Computed values

When ZnAs$_2$O$_4$ (space group P4$_2$/mbc) is calculated with r²SCAN, the vibrational entropy (50 K) is 14.7 J/(mol K), the vibrational entropy (100 K) is 46.9 J/(mol K), the vibrational entropy (200 K) is 107.8 J/(mol K), the vibrational entropy (298 K) is 157.5 J/(mol K), the vibrational entropy (600 K) is 263.9 J/(mol K) and the vibrational entropy (1000 K) is 349.3 J/(mol K). When RhCo$_2$Ta$_2$ (space group P4/mbm) is calculated with r²SCAN, the energy above hull is 65 meV/atom, the cohesive energy is 6.41 eV/atom, the states at Fermi level is 0.74 per eV per atom, the unenhanced Sommerfeld coefficient is 8.65 mJ/(mol K²), the density is 13.94 g/cm³ and the formation energy with spin-orbit coupling is -0.257 eV/atom.